DFT results

According to r2SCAN+rVV10, Rb₃Np₂ZrS₆ [#12] has a nearest neighbours (Zr–S) of 2.64 Å, a nearest neighbours (Np–S) of 2.80 Å and a nearest neighbours (Rb–S) of 3.24 Å.
According to r²SCAN, SrCe2ZnN4 [Cmcm] has a nearest neighbours (Zn–N) of 1.98 Å, a nearest neighbours (Ce–N) of 2.31 Å and a nearest neighbours (Sr–N) of 2.69 Å.
At the r²SCAN level, BaCu₅ZnP₂ [#123] shows a nearest neighbours (Cu–P) of 2.29 Å, a nearest neighbours (Cu–Cu) of 2.54 Å, a nearest neighbours (Cu–Zn) of 2.54 Å and a nearest neighbours (Ba–P) of 3.40 Å.
At the r²SCAN level, EuI₂·2H₂O [#15] shows a nearest neighbours (O–H) of 0.97 Å, a nearest neighbours (H–I) of 2.56 Å and a nearest neighbours (Eu–O) of 2.69 Å.
At the r2SCAN+U level, Rb₂LiPuBr₆ [#14] shows a nearest neighbours (Li–Br) of 2.74 Å, a nearest neighbours (Pu–Br) of 2.87 Å and a nearest neighbours (Rb–Br) of 3.47 Å.
At the r2SCAN+rVV10 level, AgAu₂InTe₄ [#121] shows a nearest neighbours (Au–Te) of 2.69 Å, a nearest neighbours (Ag–Te) of 2.72 Å and a nearest neighbours (In–Te) of 2.81 Å.
At the r²SCAN level, BaAl2As2O7 [R32] shows a nearest neighbours (Al–O) of 1.69 Å, a nearest neighbours (As–O) of 1.78 Å and a nearest neighbours (Ba–O) of 2.80 Å.
According to r²SCAN, InS [#166] has a nearest neighbours (In–S) of 2.66 Å.
According to r²SCAN, Tl₂CdF₈ [#12] has a nearest neighbours (Tl–F) of 2.09 Å and a nearest neighbours (Cd–F) of 2.14 Å.
According to r2SCAN+rVV10, PrFe(CN)₆·4H₂O [#63] has a nearest neighbours (O–H) of 0.97 Å, a nearest neighbours (C–N) of 1.16 Å, a nearest neighbours (Fe–C) of 1.90 Å and a nearest neighbours (Pr–O) of 2.45 Å.
According to r²SCAN, Sr2LaPt [P4/nmm] has a nearest neighbours (Sr–Pt) of 3.01 Å and a nearest neighbours (Sr–Sr) of 4.22 Å.
At the r²SCAN level, VNi₂PdPt [#11] shows a nearest neighbours (V–Pd) of 2.47 Å, a nearest neighbours (V–Ni) of 2.49 Å and a nearest neighbours (V–Pt) of 2.54 Å.
According to r2SCAN+rVV10, Ag₂SnGeBr₆ [#146] has a nearest neighbours (Ge–Br) of 2.60 Å, a nearest neighbours (Ag–Br) of 2.73 Å and a nearest neighbours (Sn–Br) of 2.81 Å.
At the r²SCAN level, VCr₇ [#139] shows a nearest neighbours (Cr–Cr) of 2.56 Å and a nearest neighbours (V–Cr) of 2.56 Å.
At the r²SCAN level, MgZr₂Ru₅B₂ [#127] shows a nearest neighbours (Ru–B) of 2.19 Å, a nearest neighbours (Zr–B) of 2.64 Å and a nearest neighbours (Mg–Ru) of 2.66 Å.
According to r²SCAN, CaMg₁₄Hf [#187] has a nearest neighbours (Mg–Hf) of 3.10 Å, a nearest neighbours (Mg–Mg) of 3.10 Å and a nearest neighbours (Ca–Mg) of 3.25 Å.